Computed values

Within r2SCAN meta-GGA, Ba2SmReO6 [Fm-3m] (remark: 4f moments left out) is found to have a normalized volume derivative of the magnetic moment, (V/M)(dM/dV) of 0.41 and an incompressibility K of 150 GPa.